1. Y6AsP2S3 (C2/m): DFT-r2SCAN energy above the convex hull 4 meV/atom, energy of cohesion 5.72 eV per atom, total DOS at the Fermi energy 0.32 per eV per atom, band value of the electronic specific heat coefficient 9.0 mJ/(mol K²), crystallographic density Dx 4.74 g cm⁻³